DFT results

- Cu2 Se4 Si1 in I-4: r²SCAN unit cell volume (Z = 2) 304.8 Å³
- C2 Ca1 N2 S2 in C2/c: r²SCAN unit cell volume 485.0 Å³, number of atoms in the cell 28
- Co4Ir3 in Immm: r²SCAN unit cell volume (14 atoms) 175.4 Å³
- Bi1 Cs3 F6 in P2₁/c: GGA-PBE unit cell volume 519.8 Å³, number of formula units Z 2, volume per atom 25.99 Å³
- Ag1 As1 Ge1 O5 in Pna2₁: r2SCAN+rVV10 unit cell volume (Z = 8) 797.4 Å³
- TiNbO4 in Cmmm: GGA-PBEsol unit cell volume (Z = 2) 132.2 Å³
- Mo1 S4 Zr1 in R3m: HSE06+D3(BJ) unit cell volume (hexagonal axes) 334.8 Å³, number of atoms in the cell 18, volume per atom 18.60 Å³
- Ge9 Sn1 in I-4m2: r2SCAN+rVV10 unit cell volume 474.6 Å³, number of formula units Z 2, volume per atom 23.73 Å³